[r2SCAN with HSE06 band edges] Sr3Ga2O6 (I4/mmm), Sr vacancy, site 4e at 0 0 0.18 (remark: further charges may be stable): unpaired electrons (charge -1) = 1, unpaired electrons (charge -2) = 0.00
[r2SCAN with HSE06 band edges] MgP2 (P43212), O on P's site, site 8b at 0.2 0.72 0.44: unpaired electrons (charge +1) = 0.00, unpaired electrons (charge 0) = 1, unpaired electrons (charge -1) = 0.00
[r2SCAN with HSE06 band edges] Cd2BeO3 (Cmc2_1), O self-interstitial: unpaired electrons (charge +1) = 1, unpaired electrons (charge 0) = 0.00
[r2SCAN+rVV10 with HSE06 band edges] C11H10O3 (P2_1), N incorporated on the O sublattice, at (0.21, 1.0, 0.91), Wyckoff 2a: unpaired electrons (charge 0) = 1, unpaired electrons (charge -1) = 0.00